First-principles data

Q: What does r2SCAN give for orthorhombic La₃Zn₂In₃ (No. 71)?
A: The unscreened plasma energy of free electrons is 3.16 eV, the least unscreened plasma energy over polarisations is 2.36 eV, the lowest plasmon is 11.90 eV, the plasmonic quality −ε1/ε2 at 633 nm is 0.19, the sunlight absorbed by an opaque piece is 40 % and the daylight through a 10 nm film is 20 %.

Task: estimate the r²SCAN+rVV10 result for P6/mmm YGa2(0001) on F-43m InAs(111)A.
Answer: shortest distance across 2.66 Å and interface dipole -1.09 eV

Task: estimate the LDA result for a Fe_Os center in orthorhombic OsBr₄ (No. 65) (1/6 substitution) (remark: doubtful: it includes the strain energy of another functional's geometry).
Answer: substitution energy -1.3 eV

Q: What does r2SCAN give for tetragonal LaNi₄Ge₂ (No. 140)?
A: The states at the Fermi level per eV per atom of its element (La 5d) is 0.56, the states at the Fermi level per eV per atom of its element (La 4f) is 0.056, the states at the Fermi level per eV per atom of its element (Ni 3d) is 0.55, the states at the Fermi level per eV per atom of its element (Ge 4s) is 0.033 and the states at the Fermi level per eV per atom of its element (Ge 4p) is 0.35.

Q: What does rVV10 give for monoclinic C₃₄H₂₄Se₂ (No. 15)?
A: The volume is 10 Å³/atom.

Task: estimate the r2SCAN result for monoclinic Ca₃Y₂ScSe₆ (No. 12).
Answer: plasma frequency 3.86 eV, rms Fermi velocity 5.84 ×10⁵ m/s, resistivity times mean free path 20.2 ×10⁻¹⁶ Ω m², lowest plasma frequency 3.13 eV, highest plasma frequency 4.24 eV and resistivity times mean free path along best axis 17.1 ×10⁻¹⁶ Ω m²

Task: estimate the LDA (VWN) result for a W_Ti center (site 1 of 2) in gamma-Ti₃O₅ (16.7% W substitution).
Answer: density of states within about 0.4 eV of the Fermi level 0.463 states/eV per atom

Task: estimate the PBE result for rhombohedral perovskite LaAlO₃.
Answer: calculated band gap 4.0 eV
Experimentally, it has a band gap of 5.6 eV (perovskite).

Task: estimate the r2SCAN result for orthorhombic Na₂CoS₂ (No. 72).
Answer: electron density of states mass 14 m_e, effective density of conduction states at 300 K 1.4e+21 per cm³, distance to the next conduction band of its spin 0.00 eV, hole mass 2.3 m_e, hole density of states mass 4.9 m_e and effective density of valence states at 300 K 2.8e+20 per cm³

Task: estimate the r²SCAN+rVV10 result for CsLi2TaSe4 (Ama2).
Answer: electrons per atom (filled shells, Cs 5p) 6.0, band centre from the valence band top (filled shells, Cs 5p) -7.72 eV, electrons per atom (filled shells, Ta 5d) 3.8, electrons per atom (filled shells, Se 4p) 4.8 and band centre from the valence band top (filled shells, Se 4p) -1.71 eV

Q: What does r2SCAN give for cubic Ti₄Bi₃ (No. 220)?
A: The field gradient Vzz (Ti) is 0.20 ×10²¹ V/m², the field gradient's asymmetry (Ti) is 0.00, the quadrupole coupling size (Ti) is 1.17 MHz, the highest NQR line (Ti) is 0.250 MHz, the field gradient Vzz (Bi) is 5.09 ×10²¹ V/m² and the field gradient's asymmetry (Bi) is 0.00.

Task: estimate the r2SCAN result for orthorhombic SrLaAgSeTe₂ (No. 63).
Answer: calculated widest gap near the Fermi level 1.405 eV and calculated gap between filled and empty levels 1.405 eV